Computed values

At the Boltzmann equation in r2SCAN level, BeSi2CN2 (I-4m2) (temperature: 300, grain: 20) shows a mean lattice thermal conductivity at 300 K by the Boltzmann equation in r2SCAN of 225.69 W/(m K), a lattice thermal conductivity in its worst direction at 300 K by the Boltzmann equation in r2SCAN of 118.12 W/(m K), a ratio of the best direction's lattice thermal conductivity to the worst's at 300 K by the Boltzmann equation in r2SCAN of 2.37, a mean width of the phonons, as a share of their frequency, at 300 K by the Boltzmann equation in r2SCAN of 0.15 %, a share of the lattice thermal conductivity that is tunnelling between modes at 300 K by the Boltzmann equation in r2SCAN of 0.04 % and a mean lattice thermal conductivity in r2SCAN at 300 K in grains of 20 nm of 31.1 W/(m K).